When SnMgCa2BaSiO8 (P3) is calculated with mTASK, the theoretical band gap is 5.2 eV.
We ran r2SCAN+rVV10 on NaB3H8 (Pmn2_1) and found that its elastic stiffness constant C44 is 10.8 GPa, its elastic stiffness constant C55 is 11.7 GPa and its elastic stiffness constant C66 is 11.5 GPa.
When a FeRh (100)/Au (100) junction, fit 3 is calculated with r2SCAN+rVV10, the separation work is 3.97 J m-2, the shortest distance across the interface is 2.72 Å and the contact potential across the interface is -1.47 eV.
When magnesium incorporated on the aluminum sublattice (MgAl) in Al2SnB2O6F2 (I4_1/amd) (in the growth that favours it most) is calculated with r2SCAN with HSE06 band edges (remark: further charges may be stable), the defect formation energy at mid-gap is 0.76 eV.
We ran r2SCAN+rVV10 on GaCa6Sb2 (P-62m) and found that its local magnetic moment on Ga is -0.06 μ_B.
We ran r2SCAN on Ni5SrSb2 (Immm) and found that its imaginary part of the interband dielectric function at 0.5 eV is 80, its imaginary part of the interband dielectric function at 0.75 eV is 53, its imaginary part of the interband dielectric function at 1 eV is 35, its imaginary part of the interband dielectric function at 1.25 eV is 25, its imaginary part of the interband dielectric function at 1.5 eV is 18 and its imaginary part of the interband dielectric function at 2 eV is 11.
When Zn4As2Se (Cmcm) is calculated with r2SCAN, the E_form is -0.3 eV per atom.
When the (100) surface of ScSeS (P21) (14.7 Å film) is calculated with r2SCAN+D3(BJ)-ATM (remark: doubtful: it includes the strain energy of another functional's geometry), the E_surf is 0.7 J m-2.
We ran r2SCAN with spin–orbit coupling on holes in K3Rh(C2O4)2Cl2·4H2O (C2/m) (remark: The holes are so heavy that they may hop rather than move in bands, which the calculation assumes) and found that its maximum S²σ/τ at 300 K is 2.3 ×10¹⁰ W/(m K² s), its maximum S²σ/τ at 600 K is 2.1 ×10¹⁰ W/(m K² s) and its maximum S²σ/τ at 900 K is 2.6 ×10¹⁰ W/(m K² s).
We ran r2SCAN on Co3ZrHf2 (P4/mmm) and found that its E_form is -0.4 eV per atom.
When Zn3WN4 (I-42m) is calculated with PBEsol, the frequency of the lowest Γ-point optical mode (negative values denote imaginary frequencies) is 141.0 cm⁻¹, the average high-frequency dielectric constant is 7.171, the long-wavelength refractive index n∞ averaged over polarisation directions is 2.678 and the birefringence (ne − no) is 0.020.
When an indium vacancy (VIn) in InO (I4/mmm) is calculated with r2SCAN with HSE06 band edges (remark: further charges may be stable), the (+/−) level relative to the valence band maximum is 0.78 eV, the (+/−) level's depth below the conduction band minimum is 0.85 eV, the (−/2−) level relative to the valence band maximum is 1.35 eV and the (−/2−) level's depth below the conduction band minimum is 0.29 eV.
We ran r2SCAN on Ga2ZnMg3Y3 (P-62m) and found that its reflectance at a wavelength of 450 nm is 58 %, its reflectance at a wavelength of 550 nm is 66 %, its reflectance at a wavelength of 633 nm is 58 % and its reflectance at a wavelength of 650 nm is 58 %.
We ran r2SCAN+rVV10 on Sn2Ba3N2 (P2_1/m) and found that its orbital-resolved DOS at EF for Ba 5d (eV⁻¹ per Ba atom) is 0.14, its orbital-resolved DOS at EF for Sn 5s (eV⁻¹ per Sn atom) is 0.011, its orbital-resolved DOS at EF for Sn 5p (eV⁻¹ per Sn atom) is 0.28 and its orbital-resolved DOS at EF for N 2p (eV⁻¹ per N atom) is 0.10.
When Ir4ZrCa2Ge3 (P-4m2) is calculated with r2SCAN, the real permittivity ε′ at 633 nm is 3.2 and the imaginary permittivity ε″ at 633 nm is 16.
We ran HISS on Ag5Ba (F-43m) and found that its theoretical band gap is 0.0 eV.
When CuK2P4O12 (Cc) is calculated with r2SCAN shifted to the HSE06 gap, the n(589 nm) at 47° from c is 1.53, the refractive index at 589 nm in a direction 36° from the a axis is 1.55 and the n (E ∥ b, λ = 589 nm) is 1.57.
When FeLu6Sb2 (P-62m) is calculated with r2SCAN, the total DOS at the Fermi energy calculated with SOC is 0.56 per eV per atom.
When BiIn6Mg (C2/m) is calculated with r2SCAN, the magnesium electric field gradient (Vzz) is 0.69 ×10²¹ V/m², the quadrupole asymmetry parameter for magnesium is 0.54, the Mg quadrupolar coupling constant CQ (absolute value) is 3.34 MHz, the highest pure quadrupole resonance frequency of magnesium is 0.953 MHz, the bismuth electric field gradient (Vzz) is 7.09 ×10²¹ V/m² and the quadrupole asymmetry parameter for bismuth is 0.65.
We ran r2SCAN on ScGe3 (Cmcm) and found that its reflectance at a wavelength of 450 nm is 60 %, its reflectance at a wavelength of 550 nm is 64 %, its reflectance at a wavelength of 633 nm is 68 % and its reflectance at a wavelength of 650 nm is 68 %.
We ran r2SCAN on AgYSeS (R-3m) and found that its E_form is -1.5 eV per atom.
We ran r2SCAN on Rb3Se2O8 (C2) and found that its E_form is -1.3 eV per atom.
When In2ScY2 (P4/mbm) is calculated with r2SCAN, the elastic stiffness constant C11 is 120 GPa, the elastic stiffness constant C12 is 32.8 GPa, the elastic stiffness constant C13 is 44.8 GPa, the elastic stiffness constant C33 is 90.5 GPa, the elastic stiffness constant C44 is 54.7 GPa and the elastic stiffness constant C66 is 57.7 GPa.
When WBa3N4 (Pbca) is calculated with HSE06, the theoretical direct band gap is 2.93 eV.
When MoGa2ScO6 (C2/c) (at 300 K) is calculated with r2SCAN+U, the cubic anharmonic force as a percentage of the harmonic force at classical thermal displacements is 16, the 100 × τ_4ph⁻¹/τ_total⁻¹ for heat-carrying modes is 3 and the percentage contribution of tunneling to thermal conductivity is 2.
We ran r2SCAN shifted to the HSE06 gap with spin–orbit coupling on CaRbI3 (Cmcm) and found that its n (E ∥ a, λ = 589 nm) is 1.92, its n (E ∥ b, λ = 589 nm) is 1.91 and its index of refraction along c at a wavelength of 589 nm is 1.92.
We ran r2SCAN on a (20-1) slab of Mn2Y2B2C (C2/m) (terminated by half a plane of C, with Y beneath) and found that its work function Φ is 3.5 eV.
When ULi5O5 (C2/m) is calculated with r2SCAN+U, the E above hull is 12 meV per atom and the theoretical density is 4.76 g/cc.
When NdPbTlBr6 (P-31c) is calculated with r2SCAN+rVV10 (remark: 4f levels left out), the E above hull is 68 meV per atom, the theoretical density is 5.02 g/cc and the ΔEf with SOC is -1.437 eV per atom.
When K4Au4Se3S (Pm) is calculated with PBEsol, the electron effective mass m* is 0.42 m₀.
When Ga5Ba (P6/mmm) is calculated with r2SCAN, the volume is 23 Å³ per atom.
When SrMgAl2Sn (Imm2) is calculated with r2SCAN, the elastic stiffness constant C11 is 88.2 GPa, the elastic stiffness constant C12 is 28.4 GPa, the elastic stiffness constant C13 is 30.9 GPa, the elastic stiffness constant C22 is 77.2 GPa, the elastic stiffness constant C23 is 30.3 GPa and the elastic stiffness constant C33 is 95.7 GPa.